First-principles data

Crystal; Space group; Theory; Remark; Result
Ba2IrPdZn6; Fm-3m; r2SCAN; -; density 6.91 g/cm3
ordered VW0.5Mo0.5; F-43m; r2SCAN; -; "density 10.95 g/cm3; formation energy with respect to competing phases 18 meV/atom; atomisation energy per atom 5.83 eV per atom; DOS at the Fermi level 0.89 per eV per atom"
Ge3O12SiSn2; Cmm2; r2SCAN; -; "density 6.28 g/cm3; formation energy with respect to competing phases 82 meV/atom; atomisation energy per atom 5.12 eV per atom"
glassy Fe68Zr20P12; -; r2SCAN; a learned potential made the glass; density 7.09 g/cm3